* WCu4Al3 (P4/mmm, no. 123): hybrid DFT (HSE06) (remark: doubtful: it relaxed to a cell whose proportions differ from the given one's by over 8%) volume of the unit cell (8 atoms) 105.0 Å³
* FeIn2SnO6 (Ibca, no. 73): r2SCAN+U volume of the unit cell (80 atoms) 1001 Å³
* Co3PtN (Pm-3m, no. 221): SevenNet-0 (machine-learned potential) volume of the unit cell (Z = 1) 52.37 Å³, volume per atom 10.47 Å³
* ScAuTe2 (R-3m): vdW-DF-cx volume of the unit cell (hexagonal axes, 12 atoms) 377.3 Å³, volume per atom 31.44 Å³